Computed values

crystal & space group & system & functional & lattice thermal conductivity [W/(m K)] & isotopically pure lattice thermal conductivity [W/(m K)] & lattice thermal conductivity in 100 nm grains [W/(m K)] & lattice thermal diffusivity [mm²/s] & isochoric heat capacity [MJ/(m³ K)] & heat capacity weighted anharmonic linewidth percent of frequency \\
\hline
VMgO$_3$ & #63 & at 600 K & r2SCAN+U & 5.5 & 5.5 & 4.2 & 2.0 & 2.70 & 4.1 \\
Mn$_2$Sr$_2$O$_5$ & #55 & at 300 K & r2SCAN+U & 5.0 & 5.1 & 3.9 & 1.9 & 2.67 & 2.1 \\